Simulation summary

Formula	Space group	Theory	Volume of the conventional unit cell (8 atoms) [Å³]
YbAu₃	Pmmn, no. 59	MACE-MPA-0 (machine-learned potential)	158.0